r2SCAN run on Ga3Ir2RhMg3 (P-62m, no. 189) finished: bulk modulus K = 134 GPa
r2SCAN+rVV10 with HSE06 band edges run on Sr3Te2S (I4/mmm), Sr vacancy, site 2a at 0 0 0 finished: (−/2−) thermodynamic transition level above the valence band edge = 0.68 eV, (−/2−) thermodynamic transition level below the conduction band edge = 1.82 eV
r2SCAN run on PdCuSe4 (P2/c, no. 13) finished: interband ε2 averaged over 800–2500 nm = 15
r2SCAN run on Pd9ScSb2 (P4/mmm, no. 123) finished: Sb quadrupolar coupling constant CQ (absolute value) = 36.6 MHz, Sb NQR frequency ν_NQR (highest line) = 11.0 MHz
r2SCAN+rVV10 run on MgCdSeS (R3m), (11-20) surface, ending in MgCdSeS over MgCdSeS finished: out-of-plane displacement of outer cadmium atoms (positive away from the slab centre) = -0.35 angstrom, out-of-plane displacement of outer selenium atoms (positive away from the slab centre) = 0.41 angstrom, out-of-plane displacement of outer sulfur atoms (positive away from the slab centre) = -0.15 angstrom, out-of-plane displacement of outer magnesium atoms (positive away from the slab centre) = -0.56 angstrom
r2SCAN run on PdNi5 (R32, no. 155) finished: mean atomic volume = 11.4 Å³/atom
LDA (VWN) run on Ag3Cu3Pt (Cmcm) finished: mean density of states in a window of roughly ±0.4 eV centred on EF = 0.304 states/eV per atom
HSE06 + spin-orbit coupling run on Sr4OF6 (P4_2/nmc, no. 137), valence-band holes (remark: The holes are so heavy that they may hop rather than move in bands, which the calculation assumes) finished: Seebeck coefficient at 300 K and a carrier concentration of 1e+18 cm⁻³ = 871 uV/K, Seebeck coefficient at 300 K and a carrier concentration of 1e+19 cm⁻³ = 672 uV/K, Seebeck coefficient at 300 K and a carrier concentration of 1e+20 cm⁻³ = 474 uV/K, Seebeck coefficient at 300 K and a carrier concentration of 1e+21 cm⁻³ = 273 uV/K
HSE06 run on VLiNa2Br6 (R3, no. 146) finished: calculated electronic band gap = 2.62 eV
r2SCAN run on Ga2Pd5LaCa (P4/mmm, no. 123) finished: zz component of the Ca electric-field-gradient tensor in its principal axis system = -2.34 ×10²¹ V/m², asymmetry parameter of the electric field gradient at Ca = 0.00, Ca quadrupolar coupling constant CQ (absolute value) = 2.30 MHz, Ca NQR frequency ν_NQR (highest line) = 0.494 MHz, zz component of the La electric-field-gradient tensor in its principal axis system = -3.83 ×10²¹ V/m², asymmetry parameter of the electric field gradient at La = 0.00
r2SCAN run on In2ZnIr2RhY3 (Amm2, no. 38) finished: average Bader charge of Y = 1.70 e, average Bader charge of Rh = -1.32 e, average Bader charge of Ir = -1.93 e, average Bader charge of Zn = -0.06 e, average Bader charge of In = 0.07 e
PBEsol run on Sr3BrCl5 (Amm2, no. 38) finished: calculated electronic band gap = 4.81 eV